DFT results

crystal & space group & system & functional & calculated energy gap [eV] & experiment \\
\hline
chalcopyrite CdSiAs$_{2}$ & - & at 2 GPa & PBEsol0 & 2.20 & CdSiAs2 (chalcopyrite, I-42d) at ambient pressure: band gap 1.55 eV \\
MgIn$_{2}$SnAs$_{4}$ & I-42m, no. 121 & - & GW (G0W0@r2SCAN) & 1.01 & - \\
Ca$_{2}$Y$_{2}$AgAuTe$_{6}$ & Amm2, no. 38 & -1% biaxial strain in the (001) plane & r2SCAN meta-GGA & 0.94 & - \\
NaY$_{2}$AgSe$_{4}$ & P2/m, no. 10 & at 4 GPa & DD-r2SCANH & 2.63 & - \\